DFT results

## orthorhombic CuEuS₃Tm [Cmcm, No. 63]
DFT (r2SCAN) results
remark: has imaginary modes
most imaginary phonon frequency: -21 cm-1

## Ga2Si2O7 [C2/m]
DFT (r2SCAN) results
remark: has imaginary modes
most imaginary phonon frequency: -81 cm-1
highest phonon frequency: 1302 cm-1
highest longitudinal phonon frequency at gamma: 1302 cm-1

## tetragonal K₂O₄OsRb [I-4m2, No. 119]
DFT (r2SCAN) results
remark: has imaginary modes
most imaginary phonon frequency: -64 cm-1
highest phonon frequency: 863 cm-1

## monoclinic H₂O₄PTl [P2₁/c, No. 14]
DFT (r2SCAN) results
remark: has imaginary modes
most imaginary phonon frequency: -734 cm-1
highest phonon frequency: 2645 cm-1
highest longitudinal phonon frequency at gamma: 2642 cm-1

## hexagonal AuK₅P₂ [P6₃/mmc, No. 194]
r2SCAN+rVV10 results
remark: has imaginary modes
most imaginary phonon frequency: -14 cm-1
highest phonon frequency: 326 cm-1

## monoclinic MgNb₃O₈ [Cm, No. 8]
DFT (r2SCAN) results
remark: has imaginary modes
most imaginary phonon frequency: -78 cm-1

## orthorhombic F₇MnRbZr [Cmcm, No. 63]
r2SCAN+U results
remark: has imaginary modes
most imaginary phonon frequency: -29 cm-1
highest phonon frequency: 595 cm-1
highest longitudinal phonon frequency at gamma: 595 cm-1

## orthorhombic AgBiS₄Sb [Imma, No. 74]
r2SCAN+rVV10 results
remark: has imaginary modes
most imaginary phonon frequency: -140 cm-1
highest phonon frequency: 303 cm-1

## tetragonal O₆Sr₂WZn [I4/m, No. 87]
DFT (r2SCAN) results
remark: has imaginary modes
most imaginary phonon frequency: -18 cm-1
highest phonon frequency: 846 cm-1

## monoclinic O₈P₂SrZr [C2/m, No. 12]
DFT (r2SCAN) results
remark: has imaginary modes
most imaginary phonon frequency: -59 cm-1
highest phonon frequency: 1208 cm-1
highest longitudinal phonon frequency at gamma: 1207 cm-1

## cubic Ba₂CdO₆U [Fm-3m, No. 225]
DFT (r2SCAN) results
remark: has imaginary modes
most imaginary phonon frequency: -134 cm-1
highest phonon frequency: 765 cm-1

## cubic Cs₂F₆HgNa [Fm-3m, No. 225]
DFT (r2SCAN) results
remark: has imaginary modes
most imaginary phonon frequency: -140 cm-1

## monoclinic Ba₃O₆Ta [C2/m, No. 12]
DFT (r2SCAN) results
remark: has imaginary modes
most imaginary phonon frequency: -121 cm-1